We ran r2SCAN+U on tetragonal Cs3F8W (I-42m) and found that its energy above hull (E_hull) is 0.0 meV/atom and its density is 5.28 g/cm³.
When MgNbNiIr (F-43m) is calculated with DFT (r2SCAN), the 4d orbital population per Nb atom (occupied states) is 4.4, the Nb 4d-band center vs. EF (occupied states) is -3.19 eV, the 3d orbital population per Ni atom (occupied states) is 8.8, the Ni 3d-band center vs. EF (occupied states) is -2.60 eV, the 5d orbital population per Ir atom (occupied states) is 8.1 and the Ir 5d-band center vs. EF (occupied states) is -3.53 eV.
When orthorhombic CuIrRhTi (Pmmm) is calculated with DFT (r2SCAN), the closest Ir–Cu contact distance is 2.64 angstrom and the closest Ti–Rh contact distance is 2.64 angstrom.
We ran r2SCAN+rVV10 with HSE06 band edges on Sn on Ag's site in Ag2SnTe2Se (Cmc21) (in the growth that favours it most) (remark: further charges may be stable) and found that its defect formation energy ΔHD,q (q = +3, EF = EV) is 1.45 eV, its defect formation energy ΔHD,q (q = +1, EF = EV) is 0.57 eV and its defect formation energy ΔHD,q (q = -1, EF = EV) is 1.61 eV.
We ran DFT (r2SCAN) on CdS2O7 (P21/c) (at 300 K) and found that its median MFP of heat-carrying phonons is 11 nm and its thermal-conductivity-weighted median phonon group velocity is 1.8 km s⁻¹.
We ran r2SCAN+rVV10 on Ce2Th2Te7 (Cm) and found that its V/N is 32.7 Å^3/atom.
We ran r2SCAN+rVV10 on C12H8N2O4Pd (P21/c) and found that its valence-band separation Ev1 − Ev2 is 0.00 eV.
We ran DFT (r2SCAN) on orthorhombic Cs2LiO4V (Cmc21) and found that its electron effective mass is 8.60 m0.